- cubic indium nitride: HSE06 hybrid DFT unit cell volume 123.6 Å³, number of atoms in the cell 8
- RuCu2Ag [#216]: TM unit cell volume 218.2 Å³, number of atoms in the cell 16
- Hg3BeS4 [#186]: r2SCAN+rVV10 cell volume V 354.1 Å³, number of atoms in the cell 16
- rock-salt ZnTe [Fm-3m]: MS2 unit cell volume (Z = 4) 178.6 Å³
- C6H14AgClN2O4 [P21/m]: r2SCAN+rVV10 volume of the unit cell (56 atoms) 481.6 Å³
- ZrCrN2 [#174]: DFT (PBEsol) (remark: doubtful) unit cell volume 125.0 Å³, number of atoms in the cell 12
- K2HfSb2 [#72]: r2SCAN meta-GGA volume of the unit cell 799.4 Å³, number of atoms in the cell 20, volume per atom 39.97 Å³
- EuAuCd [Pnma]: PBE+U volume of the unit cell 315.7 Å³, number of formula units Z 4